Calculations on rhombohedral GeSbTe3 (R-3, no. 148) with rev-vdW-DF2 yield a cell volume V (hexagonal axes) of 972.1 Å³ and a number of atoms in the cell of 30.